{"compound": "YCuGa", "space_group": "No. 194", "method": "r2SCAN meta-GGA", "plasma frequency [eV]": 4.97, "rms Fermi velocity [×10⁵ m/s]": 5.91, "resistivity times mean free path [×10⁻¹⁶ Ω m²]": 12.3, "lowest plasma frequency [eV]": 4.20, "highest plasma frequency [eV]": 6.22, "resistivity times mean free path along best axis [×10⁻¹⁶ Ω m²]": 7.67}
{"compound": "VB3", "space_group": "No. 12", "method": "r2SCAN meta-GGA", "plasma frequency [eV]": 3.09, "rms Fermi velocity [×10⁵ m/s]": 3.92, "resistivity times mean free path [×10⁻¹⁶ Ω m²]": 22.3, "lowest plasma frequency [eV]": 2.25, "highest plasma frequency [eV]": 3.99, "resistivity times mean free path along best axis [×10⁻¹⁶ Ω m²]": 15.1}